Calculated properties

Within r2SCAN, BaCuZnSi2 in I-4m2 is found to have a states at the Fermi level of 0.31 per eV per atom.
Within r2SCAN, GaCr3 in Fm-3m, no. 225 is found to have a states at the Fermi level of 0.16 per eV per atom.
CoFeTiHf in F-43m, no. 216 was studied in r2SCAN, where its states at the Fermi level equals 0.38 per eV per atom.
Ti4GeAsN2 in P-6m2, no. 187 was studied in r2SCAN, where its states at the Fermi level equals 0.44 per eV per atom.